Simulation summary

At the r²SCAN+rVV10 level, gold monosulfide (space group C2/m, no. 12) shows a total spin moment of 0.00 μB/formula unit.
According to r²SCANh, Be3HgTe4 (space group P-43m, no. 215) has a total spin moment of 0.00 μB/formula unit.
According to r2SCAN, H2Pa (space group I4/mmm, no. 139) (remark: the magnetic order is undecided) has a total spin moment of 0.40 μB/formula unit.
According to r²SCAN+U, CoF4Mn (space group C2/m, no. 12) has a total spin moment of 5.00 μB/formula unit.
According to r²SCAN+D4, yttrium oxyfluoride (space group P-3m1, no. 164) has a total spin moment of 0.00 μB/formula unit.
According to PBE, Fe2Ni2PSi (space group Pmc21, no. 26) (remark: another spin order may be lower) has a total spin moment of 2.77 μB/formula unit.
According to r²SCANh, CdMgO2 (space group Pna21, no. 33) has a total spin moment of 0.00 μB/formula unit.
According to r2SCAN, MgSc5Si (space group P2/m, no. 10) has a total spin moment of 0.00 μB/formula unit.
According to r²SCAN+rVV10, NbO4V (space group Cmmm, no. 65) (remark: other calculations of this phase find no net moment) has a total spin moment of 2.00 μB/formula unit.
At the r2SCAN level, HfN2Ti (space group P63/mmc, no. 194) shows a total spin moment of 0.00 μB/formula unit.
According to PW91, FeAlNAs (space group P3m1) (remark: not the ground state) has a total spin moment of 3.65 μB/formula unit.
According to r2SCAN, PrRh4Hg2B2 (space group P-31m) (remark: 4f moments left out) has a total spin moment of 0.00 μB/formula unit.
According to r2SCAN, MgMn2Zn (space group F-43m, no. 216) has a total spin moment of 0.07 μB/formula unit.
According to r2SCAN, MgO8Ta3 (space group Immm, no. 71) (remark: the magnetic order is undecided) has a total spin moment of 1.0 μB/formula unit.
According to r2SCAN, CaLuHg6 (space group P-6m2) has a total spin moment of 0.00 μB/formula unit.
According to PBEsol, inverse trirutile iron tellurate (remark: other calculations of this phase find no net moment) has a total spin moment of 2.65 μB/formula unit.